DFT results

formula & symmetry & functional & remark & result \\
\hline
Mn$_3$Ti$_2$Gd & P4/mmm & r²SCAN+SOC & not the ground state; doubtful & magnetic moment per formula unit 12.44 μB \\
MgTa2O4 & Pnnm & r2SCAN & - & total spin moment per formula unit 0.00 μB \\
AlMnSi & I4mm & PBE & - & net magnetic moment per formula unit 0.00 μB \\
Ga$_3$InN$_4$ & P$\bar{4}$3m & r2SCAN & - & net magnetic moment per formula unit 0.00 μB \\